| crystal | space group | theory | magnetic moment [μB/formula unit] |
|---|---|---|---|
| MoTeSe | Pm | r²SCAN+rVV10 | 0.00 |